r²SCAN predicts that Sr₂Ir₂In₃ (No. 12) has a nearest neighbours (Ir–In) of 2.70 Å and a nearest neighbours (Sr–Ir) of 3.08 Å.